Calculated properties

tetragonal Fe<sub>2</sub>GaInIr<sub>2</sub>Ti<sub>2</sub> in P-4m2 by r2SCAN meta-GGA -> mean interband ε″ (800–2500 nm) 34
tetragonal intermetallic YNiAl<sub>6</sub> in P4/mmm by r2SCAN meta-GGA -> worst-axis ρ<sub>0λ</sub> 24.7 ×10⁻¹⁶ Ω m²
orthorhombic strontium germanide (SrGe<sub>5</sub>) in Imma by r2SCAN meta-GGA -> number of 4s electrons per germanium atom in filled states 1.5, DOS-weighted average of E − E<sub>F</sub> over occupied Ge 4s states -8.32 eV, number of 4p electrons per germanium atom in filled states 2.7, DOS-weighted average of E − E<sub>F</sub> over occupied Ge 4p states -3.63 eV
orthorhombic mercury in Cmmm by r2SCAN meta-GGA -> elastic stiffness constant C<sub>44</sub> 0.9 GPa, elastic stiffness constant C<sub>55</sub> 0.9 GPa, elastic stiffness constant C<sub>66</sub> 4.3 GPa